Computed values

Q: What does r²SCAN give for orthorhombic Pt6MoNb [Pmm2]?
A: The ħω_p (intraband, unscreened) is 3.37 eV, the lowest of the three principal unscreened plasma energies is 2.03 eV, the solar absorptance αs (opaque) is 38 %, the T_lum (film thickness 10 nm) is 10 %, the hyperbolic spectral bandwidth Δ(ħω) is 0.00 eV and the ⟨ε2^inter⟩ (800–2500 nm) is 44.